First-principles data

| Formula | Space group | Method | Im(ñ) of the film at 248 nm | Index of refraction of the film at 248 nm |
|---|---|---|---|---|
| Sc5ZrN4 | C2/m | r2SCAN, with independent particles | 1.27 | 2.31 |
| Bi<sub>3</sub>Pd<sub>12</sub>Mn | P4/mmm | r2SCAN, with independent particles | 2.05 | 1.62 |
| PdCuO<sub>2</sub> | Pmmm | r2SCAN, with independent particles | 1.00 | 2.30 |
| Fe<sub>3</sub>B<sub>2</sub> | P4/mbm | r2SCAN, with independent particles | 2.05 | 2.02 |
| CaCu4As2 | R-3m | r2SCAN+rVV10, with independent particles | 1.92 | 1.98 |
| TaInO<sub>3</sub> | Fd-3m | r2SCAN, with independent particles | 1.28 | 2.57 |